DFT results

Formula  Symmetry  Functional  Result
cubic MgTiIrIn  F4̄3m  r2SCAN  lowest ω_opt(Γ) (< 0 if imaginary) 140.6 cm^-1; direction-averaged CLTE at 300 K 10.65 ×10⁻⁶ K⁻¹; macroscopic Grüneisen parameter at 300 K 2.054; molar heat capacity at constant pressure and 300 K 93.96 J/(mol K); entropy (298.15 K) 128.20 J/(mol K)
monoclinic Ca₃Sn₂N₂  P2₁/m  r2SCAN  energy above the hull (EAH) 48 meV atom⁻¹; cohesive energy Ec 3.95 eV/atom; electronic density of states at the Fermi level N(EF) 0.17 per eV per atom; bare linear specific-heat coefficient γb 2.87 mJ/(mol K²); crystal density 4.26 g/cm3; heat of formation with spin-orbit effects included -0.760 eV/atom